DFT results

## CaIrO3 in Cmcm
BEEF-vdW results
μ_spin(Ir): 0.40 μ_B